We ran r2SCAN with HSE06 band edges on AlNi in contact with HfSiO₄ (remark: a learned potential made the glass; doubtful) and found that its hole injection barrier is 4.662 eV.
We ran PET-OMat-S (machine-learned potential) on RuPSe (space group P21/c) (+0.75% biaxial strain in the (001) plane) (remark: without LO-TO splitting) and found that its top zone-centre optical mode is 366 1/cm.
When a film of trigonal Si₃N₄(10-10) on cubic Mg₂Si(110) is calculated with r2SCAN+rVV10, the interfacial work of separation is 2.12 J/m2, the minimum interfacial distance is 1.95 Å and the interfacial dipole energy is 0.15 eV.
We ran DFT (r2SCAN) on Ta₂ScO₆ (space group P321, #150) and found that its largest atomic magnetic moment is 0.21 Bohr magnetons, its magnetisation μ_0M is 0.11 T, its absolute DOS spin polarization at E_F is 62 % and its E(lowest non-FM order) − E(FM) is 5 meV per magnetic atom.
When Bi₂KRb₂ (space group C2/c, #15) is calculated with r2SCAN+rVV10, the calculated band gap in the presence of spin-orbit coupling is 0.00 eV.
We ran hybrid DFT (HSE06) on Au replacing Mg (Au_Mg) (site 4 of 5) in ordered Mg₃In₀.₇₅Ga₀.₂₅ (space group P4/mmm, #123) (1 out of 48) and found that its energy of substitution is -0.75 eV.
When a SnFr₂I₄(100) slab (space group I4/mmm, #139) (t_film = 6.1 Å) is calculated with hybrid DFT (HSE06), the calculated minimum vertical band gap is 2.214 eV.
We ran DFT (r2SCAN) on Sn₂Al₂Sr (space group I4/mmm, #139) and found that its unscreened free-carrier plasma energy ħω_p is 6.47 eV, its lowest unscreened intraband plasma energy over electric-field directions is 2.34 eV, its lowest bulk plasmon energy is 12.45 eV, its opaque-surface solar absorptance α_sol is 36 %, its luminous transmittance of a 10 nm thick film is 16 % and its width of the photon-energy range with hyperbolic dispersion is 0.85 eV.
When ScCuSrF₆ (space group P-1, #2) is calculated with DFT (r2SCAN), the formation energy from the elements is -3.54 eV/atom.
We ran r2SCAN+rVV10 on NiTeSe₅ (space group P1, #1) (remark: the magnetic order is undecided) and found that its largest atomic magnetic moment is 0.60 Bohr magnetons, its magnetisation μ_0M is 0.01 T, its absolute DOS spin polarization at E_F is 4 % and its E(lowest non-FM order) − E(FM) is 0.0 meV per magnetic atom.
We ran DFT (r2SCAN) on AlFeTb₃S₇ (space group P6₃, #173) (calculated at 300 K) and found that its cubic force at classical thermal amplitudes (% of harmonic) is 18, its percent of heat-carrying phonon scattering due to four-phonon processes is 23 and its off-diagonal contribution to lattice thermal conductivity in percent is 41.
We ran PBE0 on lead hexaferrite (PbFe₁₂O₁₉) and found that its formation energy from the elements is -1.71 eV/atom.
When electrons in Na2H4Te2O7 (space group P-1) is calculated with HSE06 with spin–orbit coupling, the thermopower at 300 K for a doping level of 1e+18 cm⁻³ is -662 μV/K, the thermopower at 300 K for a doping level of 1e+19 cm⁻³ is -464 μV/K, the thermopower at 300 K for a doping level of 1e+20 cm⁻³ is -269 μV/K and the thermopower at 300 K for a doping level of 1e+21 cm⁻³ is -99 μV/K.
We ran PBEsol+DMFT on NiCs₂F₄ (space group I4/mmm, #139) and found that its maximum PM-phase persistent d-shell moment is 1.938 Bohr magnetons and its maximum equal-time d-shell moment is 1.954 Bohr magnetons.
When a Si-site vacancy (V_Si) in 8H-silicon carbide (Wyckoff 2b, x = 1/3, y = 2/3, z = 0.12, at the chemical potential limit most favourable to the defect) is calculated with r2SCAN with HSE06 band edges, the E_f(q = -4, E_F = E_VBM) is 17.20 eV.
When conduction-band electrons in InCo₂Nb₂Sb (space group I-42d, #122) is calculated with HSE06 with spin–orbit coupling, the (PF/τ)_max (300 K) is 12 ×10¹⁰ W/(m K² s), the (PF/τ)_max (600 K) is 32 ×10¹⁰ W/(m K² s) and the (PF/τ)_max (900 K) is 57 ×10¹⁰ W/(m K² s).
When S on P's site in IrPTe (space group Pbca) (in the growth that favours it most) is calculated with r2SCAN with HSE06 band edges, the E_f(q = +1, E_F = E_VBM) is 0.07 eV, the E_f(q = 0, E_F = E_VBM) is 1.35 eV and the E_f(q = -1, E_F = E_VBM) is 2.93 eV.
We ran DFT (r2SCAN) on PbFe₂Ca₃O₉ (space group P-3m1, #164) (lattice parameters set to Ba₃Fe₂PbO₉ values) and found that its total magnetic moment per atom is 0.53 μB/atom.
We ran DFT-PBEsol on Gd₃CdO (space group R-3m, #166) (-3% [0001] uniaxial strain, lateral dimensions fixed) (remark: doubtful: the average over energy may be far from the value at the Fermi level itself, and can even change the other way) and found that its DOS within ~0.4 eV of E_F is 1.012 states/eV per atom.
We ran DFT (r2SCAN) on YPd4As2 (space group Cmmm) and found that its unscreened free-carrier plasma energy ħω_p is 4.54 eV, its lowest unscreened intraband plasma energy over electric-field directions is 4.44 eV, its lowest bulk plasmon energy is 13.60 eV, its localized surface plasmon resonance quality factor −ε_1/ε_2 at 633 nm is 0.08, its opaque-surface solar absorptance α_sol is 42 % and its luminous transmittance of a 10 nm thick film is 29 %.
We ran DFT (r2SCAN) on amorphous Ca₄₀Zr₄₀Cu₂₀ (remark: a learned potential made the glass) and found that its material density is 3.881 g/cm³, its average CN is 11.933, its mean nearest-neighbour bond distance is 3.355 Å and its formation energy is 0.120 eV/atom.
When PuMn₂Na₃S₆ (space group C2/m, #12) is calculated with hybrid DFT (HSE06), the calculated E_g (one spin channel) is 3.64 eV.
When ZnBr2 (space group P-3m1) is calculated with DD-r2SCANH, the calculated minimum vertical band gap is 5.823 eV.
When wurtzite MgS (space group P63mc) is calculated with DFT (r2SCAN), the hole effective mass (harmonic mean over directions) is 0.753 m_e, the G_VRH is 20.92 GPa, the Hill Young's modulus E_H is 56.21 GPa, the elastic constant C11 is 90.55 GPa, the elastic constant C12 is 49.81 GPa and the elastic constant C13 is 42.65 GPa.
We ran DFT (r2SCAN) on 1T-niobium ditelluride and found that its DOS within ~0.4 eV of E_F is 0.558 states/eV per atom.
When cubic double perovskite strontium aluminum niobate is calculated with DFT (r2SCAN), the energy above the convex hull is 0.0 meV atom⁻¹, the cohesive energy (E_coh) is 6.36 eV/atom and the D_calc is 5.50 g/cm³.
We ran r2SCAN+U on CoNiO₃ (space group P-1, #2) and found that its energy above the convex hull is 67 meV atom⁻¹ and its D_calc is 6.02 g/cm³.
When D022 tantalum trialuminide is calculated with DFT (r2SCAN), the formation energy from the elements is -0.37 eV/atom. Measurements on TaAl3 (I4/mmm) find a formation enthalpy of -95.3 kJ/mol (298 K, Knudsen effusion mass spectrometry).
When Ga₂Ni₉W (space group P4/mmm, #123) is calculated with DFT (r2SCAN), the average partial charge on tungsten by Bader partitioning is 0.87 e, the average partial charge on nickel by Bader partitioning is -0.19 e and the average partial charge on gallium by Bader partitioning is 0.43 e.
We ran DFT (r2SCAN) on Ti₄MgS₈ (space group R-3m, #166) and found that its Fermi-level DOS projected onto Ti 3d orbitals (per eV per Ti atom) is 1.06 and its Fermi-level DOS projected onto S 3p orbitals (per eV per S atom) is 0.086.
We ran DFT (r2SCAN) on HfNi4Ga3 (space group P4/mmm) and found that its reflectivity (450 nm) is 46 %, its reflectivity (550 nm) is 48 %, its reflectivity (633 nm) is 45 % and its reflectivity (650 nm) is 45 %.
When MgSnS₂O₈ (space group C2/m, #12) is calculated with hybrid DFT (HSE06), the ε_∞ is 2.90, the optical refractive index is 1.70, the refractive index anisotropy (Δn) is 0.036, the electronic zero-frequency reflectivity R(0) is 0.067 and the electronic contribution to the polarizability is 14.5 Å³ per formula unit.